compound & functional & separation work [J m⁻²] & smallest cross-interface atomic separation [Å] & interfacial dipole [eV] \\
\hline
Fm-3m NaF(100) on P3121 B2O3(01-11) & r²SCAN+rVV10 & 0.428 & 1.48 & -0.977 \\
NdS$_{2}$ (010)/NdSF (001) junction, fit 2 & r²SCAN+rVV10 & 0.584 & 2.87 & -0.546 \\